Computed values

Formula	Symmetry	Method	Result
Ba$_3$SrN$_4$Br$_2$	P1	DFT-HSE06	volume of the unit cell 240.9 Å³; number of formula units Z 1; volume per atom 24.09 Å³
W$_2$MoNi	P4/mmm	DFT (LDA)	volume of the unit cell (4 atoms) 56.18 Å³; volume per atom 14.05 Å³
LuBiO$_4$	I4$_1$/amd	MS-PBEl	volume of the unit cell 368.1 Å³; number of formula units Z 4
LaMg$_2$AsS$_5$	P$\bar{1}$	r2SCAN+rVV10	volume of the unit cell 391.1 Å³; number of formula units Z 2